When Pb4GeTeS4 (R3m, No. 160) is calculated with r2SCAN+rVV10, the unit cell volume (hexagonal axes, 30 atoms) is 794.4 Å³.
When RbTiCdAs2 (Pmmn, No. 59) is calculated with r²SCAN, the unit-cell volume is 549.2 Å³ and the number of formula units Z is 4.
We ran r2SCAN+D3(BJ) on NaLiNb2O6 (R3) and found that its unit cell volume (hexagonal axes) is 337.5 Å³, its number of formula units Z is 3 and its volume per atom is 11.25 Å³.
When HfTaSi2 (Cmmm, No. 65) is calculated with PET-MAD-S 1.6 (machine-learned potential), the unit cell volume is 132.7 Å³ and the number of atoms in the cell is 8.